Computed values

With r2SCAN with HSE06 band edges, we obtain for YSi in contact with Si (111), with Se segregated at the interface (remark: this method failed its lab check) a barrier height ΦBn of 0.61 eV and a barrier height ΦBp of 0.51 eV.
Calculations on IrO2 in contact with SiGe (100) with r2SCAN with HSE06 band edges (remark: this method failed its lab check) yield a barrier height ΦBn of 0.74 eV and a barrier height ΦBp of 0.29 eV.
Calculations on RhSn2 on c-BN(001) with r2SCAN with HSE06 band edges (remark: this method failed its lab check) yield a barrier height ΦBn of 3.72 eV and a barrier height ΦBp of 2.06 eV.
Calculations on the Mo3Te4 (01-12)/AgCd2GaS4 (100) interface with r2SCAN+rVV10 with HSE06 band edges (remark: this method failed a lab check: a barrier's change between two metals on one substrate) yield a barrier height ΦBn of 0.932 eV and a barrier height ΦBp of 1.29 eV.
Calculations on the V (100)/Sr4As2O (001) interface with r2SCAN+rVV10 with HSE06 band edges (remark: this method failed a lab check: a barrier's change between two metals on one substrate) yield a barrier height ΦBn of -0.03 eV and a barrier height ΦBp of 1.77 eV.
With r2SCAN with HSE06 band edges, we obtain for Ni2Si in contact with BAs (110) (remark: this method failed a lab check: a barrier's change between two contacts on one III–V crystal; this method failed a lab check: a barrier's change between two nitrides or other such compounds on Si or Ge) a barrier height ΦBn of 1.35 eV and a barrier height ΦBp of 0.41 eV.
With r2SCAN+rVV10 with HSE06 band edges, we obtain for the RhSi (110)/BaSrTi2O6 (100) [perovskite (110)] interface (remark: this method failed a lab check: a barrier's change between two metals on one substrate) a barrier height ΦBn of 0.08 eV and a barrier height ΦBp of 3.22 eV.
Calculations on the ScSb (100)/B6P (10-11) interface with r2SCAN+rVV10 with HSE06 band edges (remark: this method failed a lab check: a barrier's change between two metals on one substrate) yield a barrier height ΦBn of 1.60 eV and a barrier height ΦBp of 1.60 eV.
Calculations on Pm-3m YPt3(110) on Cm InGa3N4(010) [wurtzite (11-20)] with r2SCAN+rVV10 with HSE06 band edges (remark: this method failed a lab check: a barrier's change between two metals on one substrate) yield a barrier height ΦBn of 0.64 eV and a barrier height ΦBp of 1.55 eV.
With r2SCAN+rVV10 with HSE06 band edges, we obtain for the α-W (110)/Y2Si2O7 (010) interface (remark: this method failed a lab check: a barrier's change between two metals on one substrate) a barrier height ΦBn of 2.14 eV and a barrier height ΦBp of 4.48 eV.
With r2SCAN with HSE06 band edges, we obtain for C49-TiSi2 on Si(111), with segregated C (remark: this method failed its lab check) a barrier height ΦBn of 0.49 eV and a barrier height ΦBp of 0.63 eV.
With r2SCAN+rVV10 with HSE06 band edges, we obtain for the Pt (111)/Si2N2O (110) interface, fit 4 (remark: this method failed a lab check: a barrier's change between two metals on one substrate) a barrier height ΦBn of 4.57 eV and a barrier height ΦBp of 2.08 eV.
With r2SCAN+rVV10 with HSE06 band edges, we obtain for Pa-3 PdSb2(110) on Imma MgB7(011) (remark: this method failed a lab check: a barrier's change between two metals on one substrate) a barrier height ΦBn of 1.41 eV and a barrier height ΦBp of 0.75 eV.
With r2SCAN with HSE06 band edges, we obtain for LaPd3 on c-BN(110) (remark: this method failed its lab check) a barrier height ΦBn of 2.15 eV and a barrier height ΦBp of 3.64 eV.
Calculations on AlO1.29N0.14 on AlGaAs2 with r2SCAN with hybrid band edges (remark: a learned potential made the glass; this method failed its lab check) yield a conduction band offset (CBO, the insulator minus the semiconductor) of 1.257 eV and a valence band offset (VBO, barrier for holes from the semiconductor into the insulator) of 3.487 eV.
With r2SCAN with HSE06 band edges, we obtain for PtSn4 on Ge(110) (remark: this method failed its lab check) a barrier height ΦBn of 0.70 eV and a barrier height ΦBp of -0.04 eV.
Calculations on the Ti5Si4 (001)/MgO (100) interface with r2SCAN+rVV10 with HSE06 band edges (remark: this method failed a lab check: a barrier's change between two metals on one substrate) yield a barrier height ΦBn of 2.61 eV and a barrier height ΦBp of 4.08 eV.
Calculations on the TaO2 (100)/IrF3 (0001) interface with r2SCAN+rVV10 with HSE06 band edges (remark: this method failed a lab check: a barrier's change between two metals on one substrate) yield a barrier height ΦBn of 1.63 eV and a barrier height ΦBp of 1.60 eV.
Calculations on the Ni3C (01-12)/CuPN2 (100) interface with r2SCAN+rVV10 with HSE06 band edges (remark: this method failed a lab check: a barrier's change between two metals on one substrate) yield a barrier height ΦBn of 2.13 eV and a barrier height ΦBp of 1.16 eV.
Calculations on the SrPd2 (110)/MoO3 (100) interface with r2SCAN+rVV10 with HSE06 band edges (remark: this method failed a lab check: a barrier's change between two metals on one substrate) yield a barrier height ΦBn of 0.245 eV and a barrier height ΦBp of 2.96 eV.
Calculations on the hexagonal NbN (10-10)/HfSe3 (001) interface with r2SCAN+rVV10 with HSE06 band edges (remark: this method failed a lab check: a barrier's change between two metals on one substrate) yield a barrier height ΦBn of 0.41 eV and a barrier height ΦBp of 0.42 eV.
With r2SCAN+rVV10 with HSE06 band edges, we obtain for the SrSnO3 (001)/Bi (0001) interface a barrier height ΦBn of 0.36 eV.
With r2SCAN+rVV10 with HSE06 band edges, we obtain for the V2AlC (0001)/Bi2Ti4O11 (201) interface (remark: this method failed a lab check: a barrier's change between two metals on one substrate) a barrier height ΦBn of 0.37 eV and a barrier height ΦBp of 3.19 eV.
With r2SCAN with hybrid band edges, we obtain for ZrxSi1−xO2 (x = 0.6) on InGaAs2 (remark: a learned potential made the glass; this method failed its lab check) a conduction band offset (CBO, the insulator minus the semiconductor) of 3.076 eV and a valence band offset (VBO, barrier for holes from the semiconductor into the insulator) of 3.131 eV.